First-principles data

Task: estimate the hybrid DFT (HSE06) result for SrCaTi2O6 (Pmc21).
Answer: computed lowest direct bandgap 3.93 eV and computed SOC-corrected band gap 3.88 eV